r2SCAN+U run on CrMn2O6 (space group P-1) finished: conventional cell volume = 88.29 Å³, number of atoms in the cell = 9, volume per atom = 9.810 Å³
r2SCAN run on BeMg2P2 (space group P63/mmc) finished: conventional cell volume (Z = 2) = 191.5 Å³
LDA run on Sn2Pb3Se4Te (space group R3m) finished: conventional cell volume (hexagonal axes, Z = 3) = 823.2 Å³
PBEsol run on Ag2CuSbTe4 (space group I-42m) finished: conventional cell volume = 484.8 Å³, number of formula units Z = 2